DFT results

Calculations on Hf3Sr2BaO9 (space group P-3m1) with SevenNet-l3i5 (machine-learned potential) yield a conventional cell volume (15 atoms) of 216.2 Å³.

With r²SCAN+rVV10, we obtain for CdZn2Y2 (space group P4/mbm) a conventional cell volume (Z = 2) of 223.1 Å³.

With r²SCAN+rVV10, we obtain for CdSnO2 (space group P4mm) a volume of the conventional unit cell of 66.31 Å³ and a number of formula units Z of 1.

With r²SCAN, we obtain for HgSe (space group I4/m) a volume of the conventional unit cell (Z = 8) of 530.4 Å³.

Calculations on Ti2LaKO6 (space group P4/mmm) with GGA-PBEsol yield a cell volume V (Z = 1) of 117.7 Å³ and a volume per atom of 11.77 Å³.

With SevenNet-l3i5 (machine-learned potential), we obtain for AlCd2LiSe4 (space group I-4) a unit cell volume (16 atoms) of 425.5 Å³.

Calculations on VGaAg4O6 (space group Pmn21) with r²SCAN yield a cell volume of 348.0 Å³ and a number of atoms in the cell of 24.

With GGA-PBEsol, we obtain for VCoSr2O6 (space group P4/mmm) a unit cell volume of 109.2 Å³, a number of formula units Z of 1 and a volume per atom of 10.92 Å³.

With vdW-DF3-opt1, we obtain for Bi2Ga3CuSe2 (space group P-4m2) a volume of the conventional unit cell of 212.8 Å³ and a number of atoms in the cell of 8.

With DFT-LDA, we obtain for AlIn4P2Sb3 (space group R3m) a cell volume V (hexagonal axes) of 870.1 Å³ and a number of formula units Z of 3.

Calculations on VHfCN (space group R3m) with GGA-PBEsol yield a unit cell volume (hexagonal axes) of 122.4 Å³, a number of atoms in the cell of 12 and a volume per atom of 10.20 Å³.

Calculations on Au2Zr (space group I4/mmm) with PET-OMATPES (a learned potential that was trained on r²SCAN), at its own relaxed structure and not DFT's yield a unit cell volume of 112.6 Å³ and a number of formula units Z of 2.

With HSEsol, we obtain for Tl3SbS3 (space group R3m) a unit cell volume (hexagonal axes) of 576.4 Å³ and a number of formula units Z of 3.

With r²SCAN, we obtain for InMnAs (space group P4/nmm) a unit cell volume of 142.5 Å³ and a number of atoms in the cell of 6.

With GGA-PBEsol, we obtain for Hg2K (space group Imma) a conventional cell volume of 363.2 Å³ and a number of atoms in the cell of 12.

With PET-OMAD-S+D3(BJ) (machine-learned potential), we obtain for GeH3Cl (space group Cmc21) a conventional cell volume of 278.5 Å³ and a number of formula units Z of 4.